First-principles data

r²SCAN predicts that AgLa$_{2}$Si$_{2}$ in No. 127 has a L* of 74, an a* coordinate in CIELAB color space of 0.00, a colour coordinate b* of -2 and a CIELAB chroma of 2.
r²SCAN predicts that Zn$_{7}$Ni$_{4}$Y$_{3}$ in No. 12 has a V/N of 16.1 Å³ per atom.